Calculated properties

KTlI2 [R3m], +4.5% uniaxial strain along [11-20]; r2SCAN+SOC; V/N: 44.9 Å3/atom
Ti-Ni-Pd compound Ti2Ni5Pd [I4/mmm, No. 139]; PET-OMat-S (machine-learned potential); formation energy from the elements: -0.47 eV/atom
AgHS [Aem2], sheet, 4 layers; r2SCAN+D3(BJ); cleaving energy: 0.36 J m⁻²
Nb-Ru-Al compound Nb6RuAl [Pm-3, No. 200]; r²SCAN; formation energy from the elements: -0.27 eV/atom